DFT results

| formula | symmetry | method | Sommerfeld coefficient γ [mJ/(mol K²)] |
|---|---|---|---|
| InTi3N2 | P63/mmc | PBEsol with the coupling to phonons | 12.03 |